Computed values

Compound & Space group & System & Theory & Remark & Result \\
\hline
magnesium cobalt aluminum oxide Mg3CoAl2O8 & C2/m & - & r²SCAN+U & - & bulk modulus B 180 GPa \\
orthorhombic NiGe & - & uniaxial [001] strain of -1% & PBEsol & without LO-TO splitting & highest phonon wavenumber at q = 0 (without LO–TO splitting) 280 cm⁻¹ \\